Simulation summary

| crystal | space group | theory | result |
|---|---|---|---|
| cubic Zr3SnO8 | Pm-3m | MACE-MPA-0 (machine-learned potential) | cell volume V 137.2 Å³; number of formula units Z 1 |
| triclinic Nb5Au | P-1 | r2SCAN | conventional cell volume 107.5 Å³; number of formula units Z 1 |